Calculated properties

## calcium scandium oxide (Ca3Sc4O9) (space group Amm2)
r2SCAN meta-GGA results
shear modulus: 83 GPa
Young's modulus: 211 GPa

## hexagonal V2AlC(0001)/tetragonal Ta2B(101) interface
r2SCAN+rVV10 results
work of separation: 4.88 J/m²
shortest distance across: 2.20 Å
contact potential: 1.24 eV